Computed values

Calculations on PbBiBr₅ (space group #11) with r2SCAN+rVV10 yield a main component V_zz of the EFG tensor at Pb of 7.44 ×10²¹ V/m², an EFG asymmetry parameter η at the Pb site of 0.08, a main component V_zz of the EFG tensor at Bi of -8.01 ×10²¹ V/m², an EFG asymmetry parameter η at the Bi site of 0.65, an abs(C_Q) for Bi of 81.7 MHz and a highest Bi NQR frequency of 13.1 MHz. Calculations on YAg₂Al₂ (space group #139) with r²SCAN yield a main component V_zz of the EFG tensor at Y of 4.38 ×10²¹ V/m², an EFG asymmetry parameter η at the Y site of 0.00, a main component V_zz of the EFG tensor at Ag of -1.09 ×10²¹ V/m², an EFG asymmetry parameter η at the Ag site of 0.00, a main component V_zz of the EFG tensor at Al of -0.79 ×10²¹ V/m² and an EFG asymmetry parameter η at the Al site of 0.00. Calculations on BiNbSe₂ (space group #166) with r²SCAN yield a main component V_zz of the EFG tensor at Bi of 60.3 ×10²¹ V/m², an EFG asymmetry parameter η at the Bi site of 0.00, an abs(C_Q) for Bi of 615 MHz, a highest Bi NQR frequency of 103 MHz, a main component V_zz of the EFG tensor at Nb of -7.45 ×10²¹ V/m² and an EFG asymmetry parameter η at the Nb site of 0.00. With r2SCAN+rVV10, we obtain for Pa₂Br₈Cl (space group #12) a main component V_zz of the EFG tensor at Cl of 10.3 ×10²¹ V/m², an EFG asymmetry parameter η at the Cl site of 0.38, an abs(C_Q) for Cl of 20.3 MHz and a highest Cl NQR frequency of 10.4 MHz. With r²SCAN, we obtain for SrAgPuS₃ (space group #63) a main component V_zz of the EFG tensor at Ag of 3.67 ×10²¹ V/m², an EFG asymmetry parameter η at the Ag site of 0.78, a main component V_zz of the EFG tensor at Sr of -2.61 ×10²¹ V/m², an EFG asymmetry parameter η at the Sr site of 0.67, an abs(C_Q) for Sr of 19.2 MHz and a highest Sr NQR frequency of 3.08 MHz. Calculations on Ta₂CrSi₆ (space group #21) with r²SCAN yield a main component V_zz of the EFG tensor at Ta of -7.95 ×10²¹ V/m², an EFG asymmetry parameter η at the Ta site of 0.40, an abs(C_Q) for Ta of 609 MHz, a highest Ta NQR frequency of 128 MHz, a main component V_zz of the EFG tensor at Cr of 1.61 ×10²¹ V/m² and an EFG asymmetry parameter η at the Cr site of 0.08. Calculations on Pr₄N₂Se₃ (space group #15) with r²SCAN yield a main component V_zz of the EFG tensor at N of 0.88 ×10²¹ V/m², an EFG asymmetry parameter η at the N site of 0.32, an abs(C_Q) for N of 0.435 MHz and a highest N NQR frequency of 0.360 MHz. Calculations on Ir₂TiSi (space group #63) with r²SCAN yield a main component V_zz of the EFG tensor at Ti of 3.34 ×10²¹ V/m², an EFG asymmetry parameter η at the Ti site of 0.17, an abs(C_Q) for Ti of 20.0 MHz, a highest Ti NQR frequency of 4.27 MHz, a main component V_zz of the EFG tensor at Si of 3.32 ×10²¹ V/m² and an EFG asymmetry parameter η at the Si site of 0.85. Calculations on RbSn₂(AsO₄)₃ (space group #167) with r²SCAN yield a main component V_zz of the EFG tensor at As of -1.15 ×10²¹ V/m², an EFG asymmetry parameter η at the As site of 0.52, an abs(C_Q) for As of 8.63 MHz and a highest As NQR frequency of 4.51 MHz. With r²SCAN, we obtain for Tl₂Ni₃PtSe₆ (space group #164) a main component V_zz of the EFG tensor at Tl of -14.2 ×10²¹ V/m², an EFG asymmetry parameter η at the Tl site of 0.00, a main component V_zz of the EFG tensor at Ni of -7.60 ×10²¹ V/m², an EFG asymmetry parameter η at the Ni site of 0.09, an abs(C_Q) for Ni of 29.8 MHz and a highest Ni NQR frequency of 14.9 MHz. With r²SCAN, we obtain for Na₂CaCeF₈ (space group #119) a main component V_zz of the EFG tensor at Ca of -0.33 ×10²¹ V/m², an EFG asymmetry parameter η at the Ca site of 0.00, an abs(C_Q) for Ca of 0.326 MHz, a highest Ca NQR frequency of 0.070 MHz, a main component V_zz of the EFG tensor at Ce of -1.38 ×10²¹ V/m² and an EFG asymmetry parameter η at the Ce site of 0.00. Calculations on C₁₀H₁₂Cl₂O₄ (space group #14) with r2SCAN+rVV10 yield a main component V_zz of the EFG tensor at Cl of 33.7 ×10²¹ V/m², an EFG asymmetry parameter η at the Cl site of 0.01, an abs(C_Q) for Cl of 66.6 MHz and a highest Cl NQR frequency of 33.3 MHz. Calculations on CoRuIr (space group #63) with r²SCAN yield a main component V_zz of the EFG tensor at Co of -1.61 ×10²¹ V/m², an EFG asymmetry parameter η at the Co site of 0.02, an abs(C_Q) for Co of 16.3 MHz, a highest Co NQR frequency of 3.50 MHz, a main component V_zz of the EFG tensor at Ru of 1.43 ×10²¹ V/m² and an EFG asymmetry parameter η at the Ru site of 0.73. Calculations on CaPd₂In₂ (space group #11) with r²SCAN yield a main component V_zz of the EFG tensor at Ca of 4.01 ×10²¹ V/m², an EFG asymmetry parameter η at the Ca site of 0.22, an abs(C_Q) for Ca of 3.95 MHz and a highest Ca NQR frequency of 0.843 MHz. Calculations on KSc₂F₇ (space group #65) with r²SCAN yield a main component V_zz of the EFG tensor at K of -2.10 ×10²¹ V/m², an EFG asymmetry parameter η at the K site of 0.50, an abs(C_Q) for K of 3.06 MHz, a highest K NQR frequency of 1.59 MHz, a main component V_zz of the EFG tensor at Sc of 0.75 ×10²¹ V/m² and an EFG asymmetry parameter η at the Sc site of 0.28. With r2SCAN+rVV10, we obtain for Mn₃Sb₄(N₂H₄)₂(OH)₂S₈ (space group #2) a main component V_zz of the EFG tensor at O of 10.3 ×10²¹ V/m², an EFG asymmetry parameter η at the O site of 0.13, an abs(C_Q) for O of 6.35 MHz and a highest O NQR frequency of 1.90 MHz. With r²SCAN, we obtain for Ba4Sn5Ge2 (space group P2/m) a main component V_zz of the EFG tensor at Ge of -6.64 ×10²¹ V/m², an EFG asymmetry parameter η at the Ge site of 0.07, an abs(C_Q) for Ge of 31.5 MHz and a highest Ge NQR frequency of 5.24 MHz. With r2SCAN+rVV10, we obtain for Ba₄AgAu (space group #15) a main component V_zz of the EFG tensor at Ag of -0.68 ×10²¹ V/m² and an EFG asymmetry parameter η at the Ag site of 0.49. Calculations on AgAlBr₃Cl (space group #1) with r2SCAN+rVV10 yield a main component V_zz of the EFG tensor at Ag of -2.01 ×10²¹ V/m², an EFG asymmetry parameter η at the Ag site of 0.52, a main component V_zz of the EFG tensor at Al of -0.50 ×10²¹ V/m², an EFG asymmetry parameter η at the Al site of 0.65, an abs(C_Q) for Al of 1.77 MHz and a highest Al NQR frequency of 0.497 MHz. Calculations on Ti₆ZnAl₂ (space group #12) with r²SCAN yield a main component V_zz of the EFG tensor at Zn of 2.90 ×10²¹ V/m², an EFG asymmetry parameter η at the Zn site of 0.80, an abs(C_Q) for Zn of 8.55 MHz, a highest Zn NQR frequency of 2.34 MHz, a main component V_zz of the EFG tensor at Al of -1.01 ×10²¹ V/m² and an EFG asymmetry parameter η at the Al site of 0.57. Calculations on Zn₂Pt₂O₇ (space group #227) with r²SCAN yield a main component V_zz of the EFG tensor at Zn of -3.89 ×10²¹ V/m², an EFG asymmetry parameter η at the Zn site of 0.00, an abs(C_Q) for Zn of 11.5 MHz and a highest Zn NQR frequency of 3.44 MHz. With r²SCAN, we obtain for Mg₂AgAu (space group #123) a main component V_zz of the EFG tensor at Mg of -0.21 ×10²¹ V/m², an EFG asymmetry parameter η at the Mg site of 0.66, an abs(C_Q) for Mg of 1.02 MHz, a highest Mg NQR frequency of 0.285 MHz and an EFG asymmetry parameter η at the Ag site of 0.00. Calculations on SrSc₂In₉ (space group #123) with r²SCAN yield a main component V_zz of the EFG tensor at Sr of 2.38 ×10²¹ V/m², an EFG asymmetry parameter η at the Sr site of 0.00, an abs(C_Q) for Sr of 17.6 MHz, a highest Sr NQR frequency of 2.93 MHz, a main component V_zz of the EFG tensor at Sc of -0.78 ×10²¹ V/m² and an EFG asymmetry parameter η at the Sc site of 0.00. With r²SCAN, we obtain for FeCo₇ (space group #65) a main component V_zz of the EFG tensor at Fe of 0.26 ×10²¹ V/m² and an EFG asymmetry parameter η at the Fe site of 0.22. With r2SCAN+rVV10, we obtain for Sr₂InBi₄ (space group #115) a main component V_zz of the EFG tensor at Sr of -2.55 ×10²¹ V/m², an EFG asymmetry parameter η at the Sr site of 0.23, an abs(C_Q) for Sr of 18.8 MHz, a highest Sr NQR frequency of 3.13 MHz, a main component V_zz of the EFG tensor at In of -1.44 ×10²¹ V/m² and an EFG asymmetry parameter η at the In site of 0.00. With r²SCAN, we obtain for Zr₂OsPdSb₂ (space group #122) a main component V_zz of the EFG tensor at Zr of -4.25 ×10²¹ V/m², an EFG asymmetry parameter η at the Zr site of 0.93, an abs(C_Q) for Zr of 18.1 MHz, a highest Zr NQR frequency of 4.84 MHz, a main component V_zz of the EFG tensor at Sb of -3.07 ×10²¹ V/m² and an EFG asymmetry parameter η at the Sb site of 0.86. With r2SCAN+rVV10, we obtain for LiAg₂Bi₃Se₆ (space group #12) a main component V_zz of the EFG tensor at Li of -0.021 ×10²¹ V/m², an EFG asymmetry parameter η at the Li site of 0.80, an abs(C_Q) for Li of 0.020 MHz, a highest Li NQR frequency of 0.011 MHz, a main component V_zz of the EFG tensor at Ag of 1.35 ×10²¹ V/m² and an EFG asymmetry parameter η at the Ag site of 0.34. Calculations on La2PdZn3Al4 (space group P-4m2) with r²SCAN yield a main component V_zz of the EFG tensor at La of 4.61 ×10²¹ V/m², an EFG asymmetry parameter η at the La site of 0.69, an abs(C_Q) for La of 23.0 MHz, a highest La NQR frequency of 4.67 MHz, a main component V_zz of the EFG tensor at Pd of -3.24 ×10²¹ V/m² and an EFG asymmetry parameter η at the Pd site of 0.00. With r2SCAN+rVV10, we obtain for K₄MnNp₃Te₈ (space group #166) a main component V_zz of the EFG tensor at Mn of 0.15 ×10²¹ V/m², an EFG asymmetry parameter η at the Mn site of 0.00, an abs(C_Q) for Mn of 1.23 MHz and a highest Mn NQR frequency of 0.369 MHz. With r2SCAN+rVV10, we obtain for C₆H₁₈Br₄N₂Po (space group #9) a main component V_zz of the EFG tensor at Po of -332 ×10²¹ V/m² and an EFG asymmetry parameter η at the Po site of 0.03. With r²SCAN, we obtain for Na₂UTiN₄ (space group #10) a main component V_zz of the EFG tensor at Ti of -7.03 ×10²¹ V/m², an EFG asymmetry parameter η at the Ti site of 0.56, an abs(C_Q) for Ti of 42.0 MHz and a highest Ti NQR frequency of 8.70 MHz. With r²SCAN, we obtain for Hf2VAl3 (space group P63/mmc) a main component V_zz of the EFG tensor at Hf of 6.82 ×10²¹ V/m², an EFG asymmetry parameter η at the Hf site of 0.00, an abs(C_Q) for Hf of 556 MHz, a highest Hf NQR frequency of 119 MHz, a main component V_zz of the EFG tensor at V of 2.24 ×10²¹ V/m² and an EFG asymmetry parameter η at the V site of 0.00.